* NiCN$_2$ in #63: hybrid DFT (HSE06) net moment 0.00 μB per formula unit
* alpha-V$_2$O$_5$: r2SCAN+rVV10 net moment 0.00 μB per formula unit